Calculated properties

MgCd2HgSeTe3 (Cm) was studied in r2SCAN, where its lowest optical phonon at the zone centre (negative if imaginary) equals 24.43 cm⁻¹.

Within r2SCAN+U, NaPbMoF6 (P-31c) is found to have a mean Bader basin volume (Na) of 8.0 Å³, a mean Bader basin volume (Pb) of 22.7 Å³, a mean Bader basin volume (Mo) of 13.0 Å³ and a mean Bader basin volume (F) of 16.6 Å³.

Within r2SCAN+rVV10 with HSE06 band edges, PtO2 (110) on ZnTe (100), coincidence cell 2 is found to have a valence offset (film less substrate) of -0.230 eV and a conduction offset (film less substrate) of -0.150 eV.

intermetallic Sr4CuAuBi2 (P4/mmm) (1/1 superlattice) was studied in r2SCAN, where its formation energy equals -0.8 eV/atom.

Cu3NbS4 (110)/ZnTe (110) was studied in r2SCAN+rVV10, where its work of separation equals 0.620 J/m², its shortest distance across equals 2.45 Å and its interface dipole equals -0.307 eV.

LaMg7Cu5 (Imm2) was studied in r2SCAN, where its colour CIELAB (L*) equals 86, its colour CIELAB (a*) equals -2, its colour CIELAB (b*) equals 6 and its colour CIELAB (C*) equals 6.

Within r2SCAN, AgCoS2 (silver cobalt sulfide) (P63/mmc) (for T = 300 K) is found to have a lattice thermal conductivity of 23 W/(m K), an isotopically pure lattice thermal conductivity of 23 W/(m K), a lattice thermal conductivity in 100 nm grains of 14 W/(m K), a lattice thermal diffusivity of 11 mm²/s, an isochoric heat capacity of 2.11 MJ/(m³ K) and a heat capacity weighted anharmonic linewidth percent of frequency of 7.1.

Within HSE06, Tl2PbNiF6 (thallium lead nickel fluoride) (Pmmn) is found to have a sizes of the largest moments within atomic spheres (Ni) of 1.75 μB.

intermetallic URh6In (P4/mmm) was studied in r2SCAN, where its width of hyperbolic range equals 0.00 eV and its mean interband ε2 from 800 to 2500 nm equals 59.

Na2PaCl6 (sodium protactinium chloride) (P42/mnm) was studied in HSE06, where its theoretical band gap equals 3.5 eV.

Within r2SCAN+rVV10, chalcopyrite CdSnAs2 (I-42d) is found to have a free path beyond which half of the heat is carried at 300 K by the Boltzmann equation in r2SCAN of 223.2 nm and a share of the heat-carrying phonons' scattering that is by four-phonon collisions at 300 K by the Boltzmann equation in r2SCAN of 22.5 %.

Within r2SCAN+rVV10, CSO3ClF3 (P21/c) is found to have an electrons per atom (filled shells, C 2p) of 1.2, a band centre from the valence band top (filled shells, C 2p) of -8.21 eV, an electrons per atom (filled shells, S 3p) of 1.5, a band centre from the valence band top (filled shells, S 3p) of -6.10 eV, an electrons per atom (filled shells, Cl 3p) of 5.1 and a band centre from the valence band top (filled shells, Cl 3p) of -1.34 eV.